Simulation summary

Calculations on potassium bromoplatinite (K₂PtBr₄) [P4/mmm] with DFT (PBE) yield a magnetic moment per formula unit of 0.00 μB.
With r2SCAN+rVV10, we obtain for U3Sb2Te [P-3m1] a magnetic moment per formula unit of 0.00 μB.
With r2SCAN meta-GGA, we obtain for K₂PtAs₂ [Pbca] a magnetic moment per formula unit of 0.00 μB.
Calculations on CrMn2Br6 [C2/m] with B1WC (remark: another spin order may be lower) yield a magnetic moment per formula unit of 14.00 μB.
Calculations on RbInH [R3̄m] with r2SCAN meta-GGA yield a magnetic moment per formula unit of 0.00 μB.
With r2SCAN+rVV10, we obtain for IBr₂Cl [P2₁/m] a magnetic moment per formula unit of 0.00 μB.
With r2SCAN+rVV10, we obtain for Ir₃TeBr₇ [R3m] a magnetic moment per formula unit of 0.00 μB.
With HSE06 hybrid DFT, we obtain for Lu₂Ti₃O₇S₂ [P2₁/m] a magnetic moment per formula unit of 0.00 μB.